Simulation summary

Calculations on BaAu₂P₄ (space group Fddd) (for T = 600 K) with DFT-r2SCAN yield a frequency below which heat is carried (50%) of 109 cm-1 and a frequency below which heat is carried (90%) of 230 cm-1.

With DFT-HSE06, we obtain for SrAlGeH (space group P3m1) a theoretical band gap of 1.22 eV.